DFT results

| Crystal | Space group | Method | Volume of the conventional unit cell (hexagonal axes) [Å³] | Number of formula units Z | Volume per atom [Å³] |
|---|---|---|---|---|---|
| As2Sb2S3Se3 | R3m | PET-OMAD-S+D3(BJ) (machine-learned potential) | 649.0 | 3 | 21.63 |